Compound & Space group & Case & Theory & Result \\
\hline
AlN3Ti4 MAX phase & - & V_{N}^{0}, site 2a at 0 0 0, N-rich & r2SCAN & E_f 3.47 eV \\
NaTiAl2B4 & P63/mmc & (0001) surface & r2SCAN & surface energy γ 0.36 J/m2 \\
Br6CrMg2 & C2/m & - & r²SCAN+U+rVV10 & critical temperature for antiferromagnetic order 8.6 K; mean-field estimate of the ordering temperature 34 K; TCW 31 K; magnon energy bandwidth 9.2 meV; maximum magnon velocity v_max 0.42 km s⁻¹; slowest magnon speed 0.11 km s⁻¹ \\
Ba4ClI4Sb & Immm & - & PBEsol & B0 20 GPa \\